| crystal | symmetry | method | result |
|---|---|---|---|
| Ta13Mo3 | Amm2 | r2SCAN | Ta 5d orbital occupancy per atom 4.0; band center ε_5d − EF of occupied Ta states -1.82 eV; Mo 4d orbital occupancy per atom 5.3; band center ε_4d − EF of occupied Mo states -2.00 eV |
| La2ScCrSe6 | P21/c | r2SCAN | Se 4p orbital occupancy per atom 4.7; occupied Se 4p band center relative to the valence band maximum -2.37 eV |
| ZnCr2(PO4)2 | C2/c | r2SCAN+U | Zn 3d orbital occupancy per atom 9.9; occupied Zn 3d band center relative to the valence band maximum -6.96 eV; Cr 3d orbital occupancy per atom 4.4; occupied Cr 3d band center relative to the valence band maximum -1.98 eV; P 3p orbital occupancy per atom 1.1; occupied P 3p band center relative to the valence band maximum -7.79 eV |
| Hf6MoIn5 | Cmmm | r2SCAN | In 5p orbital occupancy per atom 2.3; band center ε_5p − EF of occupied In states -2.98 eV |
| Y2IrCuGa4 | Amm2 | r2SCAN | Y 4d orbital occupancy per atom 2.1; band center ε_4d − EF of occupied Y states -2.58 eV; Ir 5d orbital occupancy per atom 8.0; band center ε_5d − EF of occupied Ir states -2.74 eV; Cu 3d orbital occupancy per atom 9.6; band center ε_3d − EF of occupied Cu states -3.52 eV |
| RbCu3O2 | P-3m1 | r2SCAN | Rb 4p orbital occupancy per atom 6.0; occupied Rb 4p band center relative to the valence band maximum -11.44 eV; Cu 3d orbital occupancy per atom 9.6; occupied Cu 3d band center relative to the valence band maximum -2.39 eV; O 2p orbital occupancy per atom 5.1; occupied O 2p band center relative to the valence band maximum -4.82 eV |
| C8H5ClN4 | P-1 | r2SCAN+rVV10 | Cl 3p orbital occupancy per atom 5.0; occupied Cl 3p band center relative to the valence band maximum -3.00 eV |
| BaZn3(BO3)2F2 | P-3 | r2SCAN | Ba 5p orbital occupancy per atom 6.0; occupied Ba 5p band center relative to the valence band maximum -10.45 eV; Zn 3d orbital occupancy per atom 9.9; occupied Zn 3d band center relative to the valence band maximum -3.99 eV; B 2p orbital occupancy per atom 1.0; occupied B 2p band center relative to the valence band maximum -4.57 eV |
| Bi5Sb3 | Cm | r2SCAN+rVV10 | Sb 5p orbital occupancy per atom 3.3; band center ε_5p − EF of occupied Sb states -2.71 eV |
| Ag3Au12Sn | P4/mmm | r2SCAN | Ag 4d orbital occupancy per atom 9.9; band center ε_4d − EF of occupied Ag states -4.54 eV; Au 5d orbital occupancy per atom 9.8; band center ε_5d − EF of occupied Au states -4.37 eV; Sn 5s orbital occupancy per atom 1.7; band center ε_5s − EF of occupied Sn states -7.33 eV |
| BaZrV2O8 | C2/m | r2SCAN | Ba 5p orbital occupancy per atom 6.0; occupied Ba 5p band center relative to the valence band maximum -10.08 eV; Zr 4d orbital occupancy per atom 1.7; occupied Zr 4d band center relative to the valence band maximum -3.00 eV; V 3d orbital occupancy per atom 2.9; occupied V 3d band center relative to the valence band maximum -2.83 eV |
| wurtzite MgS | P63mc | r2SCAN | S 3p orbital occupancy per atom 5.5; occupied S 3p band center relative to the valence band maximum -1.34 eV |
| CuTiTeO6 | C2/c | r2SCAN+U | Cu 3d orbital occupancy per atom 9.2; occupied Cu 3d band center relative to the valence band maximum -3.32 eV; Ti 3d orbital occupancy per atom 1.9; occupied Ti 3d band center relative to the valence band maximum -3.15 eV; Te 5s orbital occupancy per atom 0.7; occupied Te 5s band center relative to the valence band maximum -9.39 eV |
| KNa(BH4)2 | R-3m | r2SCAN | K 3p orbital occupancy per atom 6.0; occupied K 3p band center relative to the valence band maximum -10.94 eV; B 2p orbital occupancy per atom 2.9; occupied B 2p band center relative to the valence band maximum -0.81 eV; H 1s orbital occupancy per atom 1.0; occupied H 1s band center relative to the valence band maximum -1.99 eV |
| YScNi2Al4 | Amm2 | r2SCAN | Al 3p orbital occupancy per atom 2.4; band center ε_3p − EF of occupied Al states -2.93 eV |
| YMg2Pd5 | I4/mmm | r2SCAN | Y 4d orbital occupancy per atom 2.0; band center ε_4d − EF of occupied Y states -2.90 eV; Pd 4d orbital occupancy per atom 9.5; band center ε_4d − EF of occupied Pd states -2.95 eV |
| PdRhIrO6 | P-31c | r2SCAN | O 2p orbital occupancy per atom 4.8; band center ε_2p − EF of occupied O states -4.58 eV |
| CrNi6Au | P4/mmm | r2SCAN | Cr 3d orbital occupancy per atom 5.1; band center ε_3d − EF of occupied Cr states -2.47 eV; Ni 3d orbital occupancy per atom 8.8; band center ε_3d − EF of occupied Ni states -1.98 eV; Au 5d orbital occupancy per atom 9.6; band center ε_5d − EF of occupied Au states -5.39 eV |
| Ca3Pd4Sn2P2 | P-3m1 | r2SCAN | Pd 4d orbital occupancy per atom 9.5; band center ε_4d − EF of occupied Pd states -3.04 eV; Sn 5s orbital occupancy per atom 1.5; band center ε_5s − EF of occupied Sn states -7.35 eV; Sn 5p orbital occupancy per atom 2.7; band center ε_5p − EF of occupied Sn states -3.12 eV |
| ZrNiCu | I4mm | r2SCAN | Zr 4d orbital occupancy per atom 3.3; band center ε_4d − EF of occupied Zr states -2.64 eV; Ni 3d orbital occupancy per atom 8.9; band center ε_3d − EF of occupied Ni states -1.94 eV; Cu 3d orbital occupancy per atom 9.6; band center ε_3d − EF of occupied Cu states -3.54 eV |
| Ti3CoTe | P21/m | r2SCAN | Ti 3d orbital occupancy per atom 3.0; band center ε_3d − EF of occupied Ti states -1.67 eV; Co 3d orbital occupancy per atom 7.9; band center ε_3d − EF of occupied Co states -2.31 eV; Te 5s orbital occupancy per atom 1.7; band center ε_5s − EF of occupied Te states -13.09 eV |
| LaY3O6 | Ia-3 | r2SCAN | O 2p orbital occupancy per atom 4.9; occupied O 2p band center relative to the valence band maximum -1.39 eV |
| Mg3Pd4In | I4/mmm | r2SCAN | Pd 4d orbital occupancy per atom 9.6; band center ε_4d − EF of occupied Pd states -3.22 eV; In 5s orbital occupancy per atom 1.3; band center ε_5s − EF of occupied In states -6.37 eV; In 5p orbital occupancy per atom 2.6; band center ε_5p − EF of occupied In states -3.32 eV |
| W2MoSe2S4 | P3m1 | r2SCAN+rVV10 | W 5d orbital occupancy per atom 5.0; occupied W 5d band center relative to the valence band maximum -3.45 eV; Mo 4d orbital occupancy per atom 5.1; occupied Mo 4d band center relative to the valence band maximum -3.80 eV; Se 4p orbital occupancy per atom 4.2; occupied Se 4p band center relative to the valence band maximum -3.51 eV |